cubic Au32N (Pm-3m), no spin
functional: r2SCAN
formation energy per atom: 0.13 eV per atom

Ti3Ni4Ge2Si2 (Immm)
functional: r2SCAN
formation energy per atom: -0.74 eV per atom

Pb3MnCl8 (C222)
functional: r²SCAN+U+rVV10
formation energy per atom: -1.36 eV per atom

rhombohedral Mg2Be2SeTe3 (R3m)
functional: MS1
formation energy per atom: -0.76 eV per atom

rhombohedral V2TiC2 (R-3m)
functional: r2SCAN
formation energy per atom: -0.79 eV per atom

monoclinic ErDyO2Te (P21/m)
functional: r2SCAN
formation energy per atom: -3.31 eV per atom

Au2AgCoIn2 (P-4m2)
functional: PET-OMat-S (machine-learned potential)
remark: not the ground state
formation energy per atom: 0.11 eV per atom

hexagonal CuSr2LiSb2 (P-6m2)
functional: HSE06
remark: doubtful: it includes the strain energy of another functional's geometry
formation energy per atom: -0.95 eV per atom

hexagonal TaS (P-6m2)
functional: r²SCAN+rVV10
formation energy per atom: -0.85 eV per atom

GeSi3C4 (P-4m2)
functional: r2SCAN
formation energy per atom: -0.12 eV per atom

monoclinic Rh2CoLa6 (P21/c)
functional: r2SCAN
formation energy per atom: -0.39 eV per atom

monoclinic PbMgSSe (C2/m)
functional: PET-OMAD-S+D3(BJ) (machine-learned potential)
formation energy per atom: -0.98 eV per atom

tetragonal MgBaSi (P4/nmm)
functional: HSE06
remark: doubtful: it includes the strain energy of another functional's geometry
formation energy per atom: -0.45 eV per atom

orthorhombic InCu2Ag (Ama2)
functional: r2SCAN
formation energy per atom: 0.04 eV per atom

orthorhombic AlPtCoTi (Pmma)
functional: r2SCAN
formation energy per atom: -0.64 eV per atom

La3SiN (Cmcm)
functional: r2SCAN
remark: doubtful: it includes the strain energy of another functional's geometry
formation energy per atom: -0.94 eV per atom